Br8Ga2LiRb (R-3) / r2SCAN+rVV10 shifted to the HSE06 gap / absorption threshold for vertical transitions at α = 1 μm⁻¹: 4.80 eV / computed E_onset − E_g: 0.01 eV / absorption threshold for vertical transitions at α = 10 μm⁻¹: 5.17 eV / direct optical absorption coefficient α at λ = 589 nm: 0.00 per μm / limiting efficiency of a 0.5-micrometre-thick solar cell based on the direct absorption spectrum: 0.0 %
Co4HfSn (F-43m) / r2SCAN + spin-orbit coupling / μ_orb of Hf (spins ∥ a): -0.027 μ_B / μ_orb of Co (spins ∥ a): 0.089 μ_B / μ_orb of Sn (spins ∥ a): -0.003 μ_B
Al2Co3Ti (P4/mmm) / OFR2 / DOS within ~0.2 eV of E_F: 0.427 states/eV per atom / spin polarization around the Fermi energy: 72.29 % / largest atomic spin magnetic moment: 0.525 μ_B
CdHgSe5Zn3 (Imm2) / r²SCAN / computed min. direct gap: 0.934 eV
Re4Si2Th (Pnnm) / r²SCAN / number of electrons in occupied 3p states per Si atom: 2.8 / normalized first moment of the occupied Si 3p projected density of states about E_F: -3.91 eV
cubic GaAs (110)/cubic InP (110) interface / HSE (remark: this method missed its lab check) / conduction band lineup (GaAs measured from InP): 0.29 eV [experiment: the interface of InP with GaAs: conduction band offset = 0.43 eV (in size)]
AgAlBa3 (P2_1/m) / r²SCAN / elastic stiffness C44: 8.4 GPa / elastic stiffness C55: 6.1 GPa / elastic stiffness C66: 9.0 GPa / elastic stiffness C15: 0.9 GPa / elastic stiffness C25: 0.3 GPa / elastic stiffness C35: -1.4 GPa
As3PZr4 (P-3m1) / r²SCAN / plasma frequency: 2.87 eV / RMS Fermi velocity: 4.55 ×10⁵ m/s / resistivity–mean free path product (ρλ): 30.1 ×10⁻¹⁶ Ω m² / minimum plasma frequency: 2.17 eV / maximum Drude plasma frequency: 3.16 eV / best-axis ρλ: 25.4 ×10⁻¹⁶ Ω m²
AlAuSe2 (Ibam), Au-site vacancy (V_{Au}) / r2SCAN+rVV10 with HSE06 band edges / (1-/0) defect level above the top of the valence band: 0.07 eV / (1-/0) defect level below the bottom of the conduction band: 1.97 eV
tetragonal sodium thioantimonate (P-42_1c) / r2SCAN+D3 / computed energy gap: 2.4 eV
Ga3InSr2 (Cm) / r²SCAN / number of electrons in occupied 4p states per Ga atom: 2.5 / normalized first moment of the occupied Ga 4p projected density of states about E_F: -2.70 eV
germanium monoxide (GeO) (Pca2_1), Al substituting for Ge (Al_{Ge}) / r2SCAN+rVV10 with HSE06 band edges / (0/1+) defect level above the top of the valence band: 0.71 eV / (0/1+) defect level below the bottom of the conduction band: 2.01 eV / (1-/0) defect level above the top of the valence band: 1.44 eV / (1-/0) defect level below the bottom of the conduction band: 1.27 eV
C2H12BI3N2 (P2_1/m) / r2SCAN+rVV10 / heat of formation: -0.3 eV atom⁻¹
K2Te4TlU (P2/m) / r2SCAN+rVV10 / plasma frequency: 1.35 eV / RMS Fermi velocity: 2.19 ×10⁵ m/s / resistivity–mean free path product (ρλ): 69.3 ×10⁻¹⁶ Ω m² / minimum plasma frequency: 0.14 eV / maximum Drude plasma frequency: 1.81 eV / best-axis ρλ: 38.1 ×10⁻¹⁶ Ω m²
AgBa8N2 (010) surface (C2/m), top layer 2 Ba, then Ba4AgN2 / r2SCAN+rVV10 / workfunction: 2.4 eV
AsBa4I5 (C2/m) / PET-OMat-S (machine-learned potential) / minimum optical phonon frequency ω_min at the Γ point (imaginary modes negative): 17.89 cm-1